DFT results

r²SCAN+rVV10 predicts that MgGa2SiAs4(001) (space group P2221) has a surface energy of 0.97 J/m2.
r2SCAN gives Y3Mg3Ag2Ga (space group P-62m) a states at the Fermi level of 0.65 per eV per atom.
r²SCAN+rVV10 gives SrAl2Te2Se2 (space group Cccm) (at 600 K) a cubic forces at classical thermal displacements percent of harmonic of 26, a four phonon percent of heat carrying phonons scattering of 28 and a tunnelling percent of conductivity of 24.
r²SCAN+rVV10 predicts that Y2NbS5 (space group C2/c) has a volume of 20.7 Å³/atom.
r2SCAN gives SrCoIn4 (space group Cmcm) a net moment of 0.00 μB/atom.
r²SCAN+rVV10 with HSE06 band edges gives nitrogen incorporated on the tellurium sublattice (N_Te) in HgCd3Te4 (space group P-43m) (in the growth that favours it most) a formation energy with Fermi level in mid gap of 3.66 eV.
r2SCAN gives antimony incorporated on the zinc sublattice (Sb_Zn) (site 1 of 2) in CdZn3S4 (space group P-4m2) (1 in 12) a substitution energy of 3.87 eV.
r²SCAN+rVV10 gives Hg3Te2Se (space group Imm2) a reflectance (450 nm) of 32 %, a reflectance (550 nm) of 38 %, a reflectance (633 nm) of 40 % and a reflectance (650 nm) of 39 %.
r2SCAN gives Hf4IrPd (space group P4/mcc) a colour CIELAB (L*) of 78, a colour CIELAB (a*) of 2, a colour CIELAB (b*) of 3 and a colour CIELAB (C*) of 3.
r²SCAN+rVV10 predicts that CsLiTlCl3 (space group P21/m) has an energy above hull of 53 meV/atom, a cohesive energy of 3.29 eV/atom, a density of 3.70 g/cm³ and a formation energy with spin-orbit coupling of -1.813 eV/atom.
DD-RSH-CAM predicts that tungsten incorporated on the zirconium sublattice (W_Zr) in tetragonal zirconium dioxide has a zero phonon line (hole capture at charge +1) of 3.66 eV, a relaxation energy (hole capture at charge +1) of 1.23 eV, a mean phonon energy (hole capture at charge +1) of 77 meV and a lower bound on the Huang Rhys factor (hole capture at charge +1) of 16.0.
PBEsol gives Zr3AlSe (space group Cmcm) a bulk modulus of 113 GPa.
r²SCAN+rVV10 gives CaY3Bi4 (space group P2/c) a nearest neighbours (Y–Bi) of 3.12 Å and a nearest neighbours (Ca–Bi) of 3.19 Å.
HSE06 gives Be3HgTe4 (space group P-43m) (+3% biaxial strain in the (110) plane, other dimensions held) a theoretical band gap of 1.69 eV.
r2SCAN predicts that Ca2Pd4AuGa3 (space group P-4m2) has a resistivity times mean free path along worst axis of 16.1 ×10⁻¹⁶ Ω m².
HSE06 predicts that Al6As5Sb (space group P-4m2) (at 2 GPa) has a theoretical band gap of 1.68 eV.
r²SCAN+rVV10 with HSE06 band edges gives Cmcm ZrSi2(010) on I41/a BaAu2O4(112) (remark: this method failed a lab check: a barrier's change between two metals on one substrate) an electron barrier of 1.08 eV and a hole barrier of 1.93 eV.
r²SCAN+rVV10 gives Fm-3m Ag(100) on I41/amd Mg2NF(001) (remark: this method failed a lab check: work of separation) a work of separation of 1.18 J/m².
r²SCAN + SOC gives holes in magnesium antimonate (MgSb2O6) (space group P42/mnm) a Seebeck coefficient at 300 K (doping 1e+18 per cm³) of 550 μV/K, a Seebeck coefficient at 300 K (doping 1e+19 per cm³) of 353 μV/K and a Seebeck coefficient at 300 K (doping 1e+20 per cm³) of 170 μV/K.
PBEsol predicts that Cs2Rb2Br3I (space group Cmmm) has a transverse speed of sound in a polycrystal of 1.257 km/s and an elastic Debye temperature of 116.9 K.
r²SCAN+rVV10 predicts that a tetragonal SrNb4O6 (001)/cubic HfO2 (111) stack (remark: this method failed a lab check: work of separation) has a work of separation of 1.16 J/m².
HLE16 gives BaCrSn2F8 (space group P-1) a largest spin moment on one atom of 3.876 μB.
r²SCAN+rVV10 with HSE06 band edges gives a hexagonal TlInS2 (0001)/orthorhombic Ba2ZnAs2 (110) junction a valence offset (film less substrate) of -0.69 eV and a conduction offset (film less substrate) of -1.03 eV.
r2SCAN gives WNi2Si3 (space group Pmc21) a theoretical band gap with spin-orbit coupling of 0.00 eV.